Computed values

Formula & Space group & Method & Result \\
\hline
AgSbTe2 & Pnma & PBEsol & volume of the conventional unit cell (Z = 4) 495.8 Å³ \\
Lu$_3$GeSe$_2$ & No. 71 & optB88-vdW & volume of the conventional unit cell (12 atoms) 276.7 Å³ \\
RuAg$_6$IrPd & No. 44 & SevenNet-l3i5 (machine-learned potential) & volume of the conventional unit cell 310.4 Å³; number of atoms in the cell 18 \\
InNaO & No. 123 & PET-OMAD-S (machine-learned potential) & volume of the conventional unit cell 50.14 Å³; number of formula units Z 1 \\
WN & No. 12 & PBE & volume of the conventional unit cell 89.68 Å³; number of atoms in the cell 8; volume per atom 11.21 Å³ \\
Zn$_4$S$_3$Te & No. 8 & r2SCAN & volume of the conventional unit cell 346.5 Å³; number of formula units Z 2 \\
BaAsSe3 & P21/c & r2SCAN+rVV10 & volume of the conventional unit cell 575.2 Å³; number of atoms in the cell 20 \\
Ag$_2$Au$_6$Al & No. 71 & r2SCAN+SOC & volume of the conventional unit cell (Z = 2) 306.0 Å³ \\